Calculated properties

r²SCAN gives NiCu (space group P63/mmc) a largest on-site spin moment (sphere-integrated) of 0.43 μ_B.